Computed values

NiAu₂Si (No. 119) by PBEsol -> volume of the conventional unit cell (Z = 2) 115.2 Å³, volume per atom 14.39 Å³
Mn2HfGeN4 (Cm) by HSE06 (remark: not the ground state) -> cell volume 243.2 Å³, number of atoms in the cell 16
Pb₂ZrNbO₆ (No. 99) by SevenNet-l3i5 (machine-learned potential) -> volume of the unit cell (Z = 1) 146.4 Å³
MoIr₈ (No. 139) by GFN1-xTB (tight binding) -> volume of the conventional unit cell 282.9 Å³, number of formula units Z 2
W₂MnS₄Se₂ (No. 156) by r2SCAN+rVV10 (remark: not the ground state) -> unit cell volume 174.6 Å³, number of atoms in the cell 9
Pt5AgSe (P4/mmm) by SG4 -> volume of the conventional unit cell (7 atoms) 112.6 Å³, volume per atom 16.08 Å³
Li₄MoH₄ (No. 87) by PBEsol -> volume of the unit cell 169.0 Å³, number of formula units Z 2
SnO(SO4) (C2/c) by r2SCAN+rVV10 -> cell volume 362.0 Å³, number of atoms in the cell 28
Co3InN (Pm-3m) by r²SCAN -> volume of the unit cell (Z = 1) 55.80 Å³
CaMgAg (I4mm) by PBEsol -> unit cell volume 142.0 Å³, number of formula units Z 2
ordered Sn₀.₅Si₀.₅C (No. 115) by LDA -> unit-cell volume 50.37 Å³, number of atoms in the cell 4
LiTiO₂ (No. 164) by PBEsol -> unit cell volume 36.16 Å³, number of atoms in the cell 4
SnF₃Br (No. 59) by rev-vdW-DF2 -> unit cell volume 202.1 Å³, number of atoms in the cell 10
In₄SbTe₃ (No. 221) by r2SCAN+rVV10 -> cell volume (8 atoms) 233.3 Å³, volume per atom 29.16 Å³
Fe2Ga2S5 (P63/mmc) by r2SCAN+rVV10 -> cell volume V 307.4 Å³, number of atoms in the cell 18, volume per atom 17.08 Å³
4H-zinc sulphide by HSE06 -> unit-cell volume (Z = 4) 159.7 Å³